1. LiBaSb (P6$_{3}$/mmc): r2SCAN+SOC (remark: The undoped crystal's own electrons and holes change the coefficient by 10 μV/K or more up to 10¹⁸ per cm³ at 900 K, and the second set's often at heavier doping and lower temperature too. Those values hang on the gap, and on giving electrons and holes the same relaxation time. r2SCAN usually makes a gap too narrow. HSE06 gives these bands a gap of 1.04 eV) intrinsic Seebeck coefficient along the a axis at 600 K -148 μV/K, intrinsic Seebeck coefficient along the a axis at 900 K -114 μV/K, thermopower S (undoped, c direction, 600 K) 341 μV/K, thermopower S (undoped, c direction, 900 K) 200 μV/K
2. Bi$_{4}$In$_{2}$S$_{9}$ (P$\bar{3}$c1): r2SCAN+SOC (remark: The undoped crystal's own electrons and holes change the coefficient by 10 μV/K or more up to 10¹⁸ per cm³ at 600 K and up to 10¹⁹ at 900 K, and the second set's often at heavier doping and lower temperature too. Those values hang on the gap, and on giving electrons and holes the same relaxation time. r2SCAN usually makes a gap too narrow. HSE06 gives these bands a gap of 0.86 eV) intrinsic Seebeck coefficient along the a axis at 300 K -647 μV/K, intrinsic Seebeck coefficient along the a axis at 600 K -330 μV/K, intrinsic Seebeck coefficient along the a axis at 900 K -224 μV/K